Simulation summary

Q: What does DFT (PBEsol) give for HfTiAl (P6_3/mmc)?
A: The bulk modulus K is 120 GPa.

Task: estimate the DFT (r2SCAN) result for Y2MgZn4 (C2/m).
Answer: bulk modulus K 69 GPa

Q: What does r2SCAN+U give for NaVF3 (Pnma)?
A: The bulk modulus K is 72 GPa.

Task: estimate the MACE-MPA-0 (machine-learned potential) result for CsPd2H (Fd-3m).
Answer: bulk modulus K 58 GPa

Q: What does r2SCAN+rVV10 give for AgZnInSe3 (Cm)?
A: The bulk modulus K is 58 GPa.

Q: What does rVV10 give for WNb2S2Se4 (P3m1)?
A: The bulk modulus K is 46 GPa.

Task: estimate the r2SCAN+U result for Al2VO4 (R-3m).
Answer: bulk modulus K 84 GPa

Task: estimate the r2SCAN+rVV10 result for Y3ScTe4 (Cmmm).
Answer: bulk modulus K 68 GPa

Task: estimate the HSEsol result for bromellite (BeO).
Answer: bulk modulus K 234 GPa
Measurements on it find a bulk modulus of 220.1 GPa (298 K, isothermal).

Task: estimate the DFT (r2SCAN) result for SrCoPdAs2 (I-4m2).
Answer: bulk modulus K 68 GPa

Task: estimate the DFT (r2SCAN) result for InV2O5 (Cmcm).
Answer: bulk modulus K 176 GPa

Task: estimate the r2SCAN+rVV10 result for RbCeS2 (R-3m).
Answer: bulk modulus K 43 GPa

Q: What does PET-OMat-S (machine-learned potential) give for ZnPb4S4Se (P1)?
A: The bulk modulus K is 31 GPa.

Task: estimate the r2SCAN+U result for MgCrP4O12 (C2/c).
Answer: bulk modulus K 68 GPa

Task: estimate the DFT (r2SCAN) result for Zr3Ni3Bi4 (I-43d).
Answer: bulk modulus K 114 GPa

Q: What does DFT (r2SCAN) give for K3VO4 (I-42m)?
A: The bulk modulus K is 38 GPa.